Crystal & Space group & Case & Theory & Remark & Result & lab value \\
\hline
tetragonal Cu₂SrO₂ & I4₁/amd & biaxially strained by +0.5% in the (110) plane & r2SCAN & - & mean atomic volume 14.7 Å³ per atom & - \\
triclinic Ag₂LiKCl₆ & P1 & - & r²SCAN+rVV10 & - & reflectance (λ = 450 nm) 13 %; reflectance (λ = 550 nm) 23 %; reflectance (λ = 633 nm) 29 %; reflectance (λ = 650 nm) 30 % & - \\
rhombohedral SnLa₂MgO₆ & R3̄ & +1.6% strain applied along the [0001] axis & HSE06 & - & softest optical mode frequency at q = 0 (negative if unstable) -53.07 cm-1 & - \\
tetragonal Si₂BAs & I4̄2d & - & r²SCAN + spin-orbit coupling & The undoped crystal's own electrons and holes change the coefficient by 10 μV/K or more up to 10¹⁸ per cm³ at 300 K, up to 10¹⁹ at 600 K and up to 10²⁰ at 900 K, and the second set's often at heavier doping and lower temperature too. Those values hang on the gap, and on giving electrons and holes the same relaxation time. r2SCAN usually makes a gap too narrow. HSE06 gives these bands a gap of 0.58 eV & Seebeck coefficient along a at zero doping and T = 300 K -176 uV/K; Seebeck coefficient along a at zero doping and T = 600 K -96 uV/K; Seebeck coefficient along a at zero doping and T = 900 K -60 uV/K; thermoelectric power of the undoped crystal parallel to the c axis at room temperature 485 uV/K; thermoelectric power of the undoped crystal parallel to the c axis at 600 K 343 uV/K; thermoelectric power of the undoped crystal parallel to the c axis at 900 K 298 uV/K & - \\
monoclinic Hg₄Mg₂S₂Te₃Se & Cm & - & MACE-MPA-0 (machine-learned potential) & - & B0 37 GPa & - \\
tetragonal RhLaBa₂ & P4/nmm & - & r2SCAN & - & second-order elastic constant C11 40.7 GPa; second-order elastic constant C12 12.9 GPa; second-order elastic constant C13 7.7 GPa; second-order elastic constant C33 29.1 GPa; second-order elastic constant C44 7.9 GPa; second-order elastic constant C66 8.7 GPa & - \\
hexagonal ReTiSi & P6̄2m & - & r2SCAN & - & total magnetic moment per atom 0.00 Bohr magnetons per atom & - \\
monoclinic TiCoI₆ & C2/m & - & r²SCAN+U+rVV10 & - & electron DOS mass mde 11 m_e; effective density of states in the conduction band at room temperature 8.9e+20 per cm³; spacing of the two lowest conduction bands in the spin channel of the CBM 0.00 eV; mh* 1.2 m_e; valence band DOS mass 1.8 m_e; effective density of states for holes at room temperature 6.1e+19 per cm³ & - \\
monoclinic AmAlRa₂O₅ & P2₁ & - & r2SCAN & - & ΔE to next VB (same spin) 0.00 eV; absolute VBM↑–VBM↓ separation 2.72 eV & - \\
orthorhombic SrCaC₂O₆ & Pmc2₁ & O self-interstitial (Oᵢ) & r²SCAN with HSE06 band edges & - & charge-state transition level (0/-1) referenced to the VBM 2.49 eV; charge-state transition level (0/-1) under the CBM 4.29 eV; charge-state transition level (-1/-2) referenced to the VBM 2.68 eV; charge-state transition level (-1/-2) under the CBM 4.10 eV & - \\
bismuthinite (bismuth(III) sulfide) & Pnma & Bi vacancy migration, ion charge: 3, path: the easiest & HSE06 on a learned potential's paths & - & diffusion barrier 1.41 eV & - \\
K3Y2ScS6 & C2/m & - & r²SCAN+rVV10 & - & nearest-neighbour bond length d(Sc–S) 2.64 Å; nearest-neighbour bond length d(Y–S) 2.74 Å; nearest-neighbour bond length d(K–S) 3.12 Å & - \\
tetragonal Mg₄Sb₂N & I4/mmm & - & r2SCAN & - & density of states at the Fermi level 0.41 per eV per atom & - \\
zinc blende magnesium sulphide & - & - & r²SCAN-L & - & formation energy -1.59 eV/atom & MgS (Fm-3m): formation enthalpy -346 kJ/mol (298.15 K) \\
Ga3AlSbAs3 & P3m1 & - & HSE06 & - & C33 149.5 GPa; C44 34.38 GPa; Poisson's ratio (Hill) 0.240; empirical-model Hv 6.325 GPa; longitudinal sound speed in the polycrystalline material 4.971 km/s; isotropic aggregate VS 2.906 km/s & - \\
orthorhombic Ni₆Mg₆Ca & Immm & - & r2SCAN & - & Ni 3d electron count per atom (filled states) 9.1; occupied Ni 3d band center relative to the Fermi level -1.52 eV & - \\
monoclinic yttrium carbodiimide & C2/m & H in an interstitial position (Hᵢ) & HSE06 & - & charge-state transition level (+1/-1) referenced to the VBM 2.45 eV; charge-state transition level (+1/-1) under the CBM 1.12 eV & - \\
Na₂Te (110) [Fm3̄m]/ZrO₂ (100) [P4₂/nmc] interface & - & - & r²SCAN+rVV10 & - & ideal work of separation 1.03 J m-2; shortest nearest-neighbour distance across the interface 2.39 Å; interface dipole 0.609 eV & - \\
BeCN2 & I-4m2 & - & PET-OMat-S (machine-learned potential) & without LO-TO splitting & highest optical phonon frequency at Γ 2134 cm-1 & - \\
monoclinic MnRbIBr₂ & P2₁/m & - & r²SCAN+U+rVV10 & - & size of the spin moment per manganese atom with spin-orbit interaction included 4.42 μ_B & - \\
Mg2PtSn2 & C2/m & - & r2SCAN & - & position of the reflectivity dip 540 nm; R at the reflectance dip 52 % & - \\
tetragonal Cu₆GeSi & P4/mmm & - & r2SCAN & - & second-order elastic constant C11 209 GPa; second-order elastic constant C12 124 GPa; second-order elastic constant C13 124 GPa; second-order elastic constant C33 206 GPa; second-order elastic constant C44 70.3 GPa; second-order elastic constant C66 72.0 GPa & - \\
CdSiP2 & I-42d & As on Si's site & HSE06 & - & photoluminescence linewidth at room temperature for recombination of a valence-band hole with the defect in charge state 0 0.28 eV & - \\
monoclinic Al₄Y₂Sr₆O₁₅ & C2 & Y-on-Sr antisite (Y_Sr), Wyckoff position 2b at (0, 0.94, 0.5) & r²SCAN with HSE06 band edges & further charges may be stable & charge-state transition level (+1/-1) referenced to the VBM 5.51 eV; charge-state transition level (+1/-1) under the CBM 0.21 eV & - \\